crystal, symmetry, theory, result, experiment
CaNi2(P2O7)2, P1, r²SCAN+U, E above hull 109 meV per atom; density ρ 3.38 g/cm³, -
AgUCl6, C2/m, r²SCAN+rVV10, E above hull 11 meV per atom; cohesive energy (E_coh) 3.81 eV/atom; density ρ 4.30 g/cm³; ΔE_f with SOC -1.691 eV/atom, -
C7H5NO5Pb, P21/c, r²SCAN+rVV10, E above hull 155 meV per atom; cohesive energy (E_coh) 5.25 eV/atom; density ρ 3.34 g/cm³; ΔE_f with SOC -0.613 eV/atom, -
BeAl2Se4, I-4, r²SCAN, E above hull 0.0 meV per atom; cohesive energy (E_coh) 4.01 eV/atom; density ρ 4.01 g/cm³, -
TlCrO4Br, C2/m, r²SCAN, E above hull 23 meV per atom; cohesive energy (E_coh) 3.89 eV/atom; density ρ 5.02 g/cm³; ΔE_f with SOC -1.264 eV/atom, -
Cs2TlI5, I4mm, r²SCAN+rVV10, E above hull 54 meV per atom; cohesive energy (E_coh) 2.45 eV/atom; density ρ 4.56 g/cm³; ΔE_f with SOC -1.045 eV/atom, -
FeTiO3, Cmcm, r²SCAN+U, E above hull 76 meV per atom; density ρ 3.40 g/cm³, "FeTiO3 (ilmenite, R-3): density = 4.7 g/cm³ (specific gravity)"
Tl6PbCl8, R-3, r²SCAN+rVV10, E above hull 42 meV per atom; cohesive energy (E_coh) 3.07 eV/atom; density ρ 6.07 g/cm³; ΔE_f with SOC -1.135 eV/atom, -
K2BaNpF8, I-4m2, r²SCAN, E above hull 4 meV per atom; cohesive energy (E_coh) 5.05 eV/atom; density ρ 4.77 g/cm³; ΔE_f with SOC -3.786 eV/atom, -
Sr2V3O9, Cc, r²SCAN+U, E above hull 0.0 meV per atom; density ρ 4.23 g/cm³, -
Rb3Y2NpSe6, C2/m, r²SCAN+rVV10, E above hull 2 meV per atom; cohesive energy (E_coh) 4.65 eV/atom; density ρ 5.14 g/cm³; ΔE_f with SOC -1.940 eV/atom, -
Cu2CoO3, Pmmn, r²SCAN+U, E above hull 43 meV per atom; density ρ 6.39 g/cm³, -
CdBr2, R-3m, r²SCAN+rVV10, E above hull 0.0 meV per atom; cohesive energy (E_coh) 2.48 eV/atom; density ρ 5.24 g/cm³, CdBr2 (hexagonal): density = 5.192 g/cm³
Rb2K3InPb8, R-3m, r²SCAN, E above hull 5 meV per atom; cohesive energy (E_coh) 2.38 eV/atom; density ρ 6.25 g/cm³; ΔE_f with SOC -0.336 eV/atom, -
MgCoO(PO4), P-1, r²SCAN+U, E above hull 61 meV per atom; density ρ 3.71 g/cm³, -
Cd2V2O7, C2/m, r²SCAN, E above hull 0.0 meV per atom; cohesive energy (E_coh) 5.02 eV/atom; density ρ 4.71 g/cm³, -